Simulation summary

crystal & space group & theory & result \\
\hline
CrMoSe₄ & #187 & r2SCAN+rVV10 & C11 150 GPa; C12 38.1 GPa; C13 14.4 GPa; C33 42.9 GPa; C44 12.2 GPa \\
(ClF2)(AsF6) & C2/c & r2SCAN+rVV10 & C44 8.6 GPa; C55 13.2 GPa; C66 3.0 GPa; C15 2.0 GPa; C25 2.1 GPa; C35 1.9 GPa \\
Ag2Te2S & C2/m & r2SCAN+rVV10 & C46 -1.0 GPa \\
Mg₂N₄TiZr & #10 & DFT (r2SCAN) & C44 159 GPa; C55 129 GPa; C66 141 GPa; C15 27.3 GPa; C25 -31.1 GPa; C35 -30.9 GPa \\
FePd8Cu2 & C2/m & DFT (r2SCAN) & C44 85.3 GPa; C55 37.3 GPa; C66 86.7 GPa; C15 -24.3 GPa; C25 5.1 GPa; C35 18.3 GPa \\
Al₂BaS₂Se₂ & #66 & r2SCAN+rVV10 & C11 99.2 GPa; C12 18.9 GPa; C13 21.5 GPa; C22 55.5 GPa; C23 22.5 GPa; C33 53.1 GPa \\
Al₃CuGe₂Hf₃ & #189 & DFT (r2SCAN) & C11 218 GPa; C12 102 GPa; C13 88.9 GPa; C33 225 GPa; C44 98.9 GPa \\
Ga₃Sr₂Zn & #8 & DFT (r2SCAN) & C44 40.8 GPa; C55 25.5 GPa; C66 43.4 GPa; C15 -4.7 GPa; C25 7.5 GPa; C35 -6.8 GPa \\
C10H10N8 & P21/c & r2SCAN+rVV10 & C11 18.9 GPa; C12 12.7 GPa; C13 13.0 GPa; C22 25.9 GPa; C23 13.9 GPa; C33 41.7 GPa \\
AlPdTm & #62 & DFT (r2SCAN) & C44 67.5 GPa; C55 21.2 GPa; C66 36.0 GPa \\
Ge₅Ru₃Tb₂ & #72 & DFT (r2SCAN) & C11 270 GPa; C12 99.0 GPa; C13 80.4 GPa; C22 270 GPa; C23 101 GPa; C33 239 GPa \\
CCo₂Nd₂Si & #71 & DFT (r2SCAN) & C44 19.1 GPa; C55 23.4 GPa; C66 55.7 GPa \\
SbO(SO4) & P-1 & DFT (r2SCAN) & C11 90.8 GPa; C12 39.2 GPa; C13 43.0 GPa; C22 69.5 GPa; C23 48.0 GPa; C33 150 GPa \\
MgNaO₆WY & #4 & DFT (r2SCAN) & C11 243 GPa; C12 95.5 GPa; C13 89.3 GPa; C22 243 GPa; C23 90.9 GPa; C33 234 GPa \\
FGaO & #59 & r2SCAN+rVV10 & C11 298 GPa; C12 113 GPa; C13 31.5 GPa; C22 255 GPa; C23 24.8 GPa; C33 61.1 GPa \\
FeW₈ & #139 & DFT (r2SCAN) & C11 479 GPa; C12 198 GPa; C13 201 GPa; C33 508 GPa; C44 145 GPa; C66 145 GPa \\
Co₄Ga₃Mg & #166 & DFT (r2SCAN) & C11 273 GPa; C12 73.0 GPa; C13 53.6 GPa; C33 294 GPa; C44 80.8 GPa; C14 -21.3 GPa \\
In₄Rh₂Sc₅ & #55 & DFT (r2SCAN) & C11 152 GPa; C12 52.1 GPa; C13 64.9 GPa; C22 165 GPa; C23 62.0 GPa; C33 124 GPa \\
B₂CoFe₄Si & #140 & DFT (r2SCAN) & C11 324 GPa; C12 161 GPa; C13 154 GPa; C33 289 GPa; C44 145 GPa; C66 127 GPa \\
OSc₂Sn & #62 & DFT (r2SCAN) & C11 117 GPa; C12 60.4 GPa; C13 58.4 GPa; C22 121 GPa; C23 46.9 GPa; C33 151 GPa \\
AlCuRu₂Sc₄ & #166 & DFT (r2SCAN) & C11 187 GPa; C12 93.0 GPa; C13 82.3 GPa; C33 199 GPa; C44 40.1 GPa; C14 -12.6 GPa \\
La8BiSb5 & I-4 & r2SCAN+rVV10 & C11 105 GPa; C12 26.7 GPa; C13 27.5 GPa; C33 106 GPa; C44 24.1 GPa; C66 23.5 GPa \\
tavorite lithium iron hydroxyphosphate & - & r2SCAN+U & C44 72.9 GPa; C55 60.2 GPa; C66 57.0 GPa; C14 1.7 GPa; C15 5.5 GPa; C16 -4.3 GPa \\
GaH₈LiN₄ & #4 & r2SCAN+rVV10 & C46 -0.8 GPa \\